Simulation summary

wurtzite BP (P63mc), B 1s XPS peak, reference: ZrB2, in space group 191 | r2SCAN meta-GGA | binding energy with respect to the top of the valence band 188.08 eV | core-level shift (CLS) 0.18 eV | core-level shift in the initial-state approximation -0.21 eV | screening contribution to the core-level shift 0.38 eV
Y8Pd (P-62m) | HSE06 hybrid DFT | density of states N(E) averaged over approximately E_F ± 0.2 eV 0.860 states/eV per atom
Cd2MnTe3 (P3m1) | Boltzmann equation in the hybrid HSE06 (remark: without scattering by spins) | max/min LTC anisotropy at room temperature (DFT-HSE06 + BTE) 1.16 | lowest directional lattice thermal conductivity at room temperature from the Boltzmann transport equation with HSE06 5.40 W m⁻¹ K⁻¹ | κ_l,avg (HSE06, T = 300 K) 5.97 W m⁻¹ K⁻¹
Ba6Au5Bi (Immm) | r2SCAN meta-GGA | reflection dip wavelength λ_dip 410 nm | dip reflectance 22 %